Crystal; Symmetry; Method; Result
C₄H₆NiO₆; No. 14; r2SCAN+U+rVV10; "unit-cell volume 291.4 Å³; number of atoms in the cell 34; volume per atom 8.570 Å³"
Li3SbS4; Pmn21; r2SCAN meta-GGA; unit cell volume (Z = 2) 351.5 Å³
PuCBr; No. 12; r2SCAN+rVV10; cell volume (Z = 4) 260.5 Å³
Cu₃PSe₄; No. 31; r2SCAN meta-GGA; "unit cell volume 325.8 Å³; number of formula units Z 2; volume per atom 20.36 Å³"